At the MACE-MPA-0 (machine-learned potential) level, orthorhombic LaYPt2 in Amm2 shows a unit cell volume (Z = 2) of 192.5 Å³. According to PBE+U, double perovskite Bi2MnNiO6 in P21/c has a unit cell volume of 239.2 Å³ and a number of atoms in the cell of 20. At the r2SCAN level, CsAlTiO4 in Imm2 shows a unit cell volume (28 atoms) of 515.2 Å³. According to PET-OMat-S (machine-learned potential), orthorhombic nickel chromate in Cmcm has a unit cell volume of 290.9 Å³, a number of formula units Z of 4 and a volume per atom of 12.12 Å³. According to r2SCAN+rVV10, orthorhombic AuAlTe2 in Ibam has a unit cell volume (16 atoms) of 468.2 Å³. At the HSE06 level, rhombohedral Hf3S in R-3c shows a unit cell volume (hexagonal axes) of 498.0 Å³ and a number of formula units Z of 6. According to PBEsol, Ca4PSbO in I4mm has a unit cell volume of 326.5 Å³ and a number of atoms in the cell of 14. At the PET-OMat-S (machine-learned potential) level, tetragonal VZnHgGa in I4/mmm shows a unit cell volume (Z = 8) of 523.1 Å³ and a volume per atom of 16.35 Å³. According to r2SCAN, trigonal Na3S2O in P3 has a unit cell volume (Z = 2) of 229.4 Å³. According to vdW-DF2, monoclinic PtCoNi2Si4 in Pm has a unit cell volume (Z = 1) of 112.4 Å³. At the r2SCAN level, HfSnSi2O8 in Fmm2 shows a unit cell volume (Z = 4) of 1109 Å³. At the r2SCAN level, α-TeO2 in P41212 shows a unit cell volume of 179.2 Å³, a number of formula units Z of 4 and a volume per atom of 14.93 Å³.